[DFT-r2SCAN] Tl2O (No. 166): unit cell volume (hexagonal axes) = 430.4 Å³, number of atoms in the cell = 18